[r²SCAN] CsLiI2 (P4/nmm): unit cell volume = 336.6 Å³, number of atoms in the cell = 8
[LDA] ordered Ga₀.₇₅Al₀.₂₅Sb₀.₅As₀.₅ (#42): volume of the conventional unit cell = 801.0 Å³, number of atoms in the cell = 32, volume per atom = 25.03 Å³
[r2SCAN+rVV10] V₃AgSe₆ (#162): unit cell volume = 210.8 Å³, number of atoms in the cell = 10
[GGA-PBEsol] YPO2F2 (P-4m2): conventional cell volume (6 atoms) = 73.18 Å³